Computed values

formula & space group & system & method & result \\
\hline
NbGe2 & P6222 & (11-21) surface, ending in NbGe2 over NbGe2 and NbGe2 & r2SCAN & work function 4.3 eV \\
trigonal CuNb$_{2}$CS$_{2}$ & P3m1 & - & SevenNet-0 (machine-learned potential) & G$_{Hill}$ 44.27 GPa; E$_{VRH}$ 121.0 GPa; second-order elastic constant C$_{11}$ 204.8 GPa; second-order elastic constant C$_{12}$ 98.92 GPa; second-order elastic constant C$_{13}$ 128.1 GPa; second-order elastic constant C$_{33}$ 256.0 GPa \\